Calculated properties

[the RPA on formation and cohesion (on r2SCAN's orbitals)] Mg2SiO4 in Fd-3m: E_f (RPA) = -3.10 eV/atom, cohesive energy E_coh from ACFDT-RPA = 5.53 eV/atom; vs lab value: formation enthalpy -513.3 kcal/mol (spinel, 298 K)